{"compound": "Sr2Cu3O4Cl2", "space_group": "No. 139", "system": "(103) surface plane, terminated by half a layer of Cu over O2Cl, from the bulk band edges", "method": "HSE", "surface ionization energy [eV]": 5.41}
{"compound": "Gd4Al4O11", "space_group": "No. 6", "system": "(010) surface plane, terminated by half a layer of Gd2O over 2 O, from the bulk band edges", "method": "r²SCAN", "surface ionization energy [eV]": 2.40}
{"compound": "rubidium fluorosulfite", "space_group": "No. 11", "system": "(001) surface plane, terminated by 2 O over Rb, from the bulk band edges", "method": "HSE", "surface ionization energy [eV]": 7.16}
{"compound": "SrCuF4", "space_group": "No. 140", "system": "(001) surface plane, terminated by half a layer of Cu over 2 F, from the bulk band edges", "method": "HSE", "surface ionization energy [eV]": 9.43}
{"compound": "SrTiN2", "space_group": "No. 129", "system": "(100) surface plane, 17.3 Å thick film", "method": "r2SCAN+SOC", "surface ionization energy [eV]": 3.56}
{"compound": "Po3Bi2", "space_group": "No. 166", "system": "2D form, 3-layer stack", "method": "TASK", "surface ionization energy [eV]": 4.66}
{"compound": "double perovskite neodymium magnesium titanate", "system": "(111) surface plane", "method": "r²SCAN", "remark": "4f levels left out", "surface ionization energy [eV]": 6.35}
{"compound": "KNbMoO6", "space_group": "No. 100", "system": "(110) surface plane", "method": "GGA-PBEsol", "surface ionization energy [eV]": 5.91}